Simulation summary

WPtAg (space group P4/nmm), +2.4% biaxial strain in the (001) plane by r2SCAN => strain normal to the (001) plane -2.384 %
tetragonal YCr<sub>2</sub>Si<sub>2</sub> (space group I4/mmm), ε<sub>biax</sub> = -2% in the (001) plane by PBEsol => strain normal to the (001) plane 1.334 %
tetragonal HfAu<sub>5</sub>Zn<sub>4</sub> (space group P4/mmm), ε<sub>biax</sub> = -2% in the (001) plane by r2SCAN => strain normal to the (001) plane 3.210 %
CdHfF6 (space group P4/mmm), -1.5% biaxial strain in the (001) plane by r2SCAN => strain normal to the (001) plane 0.369 %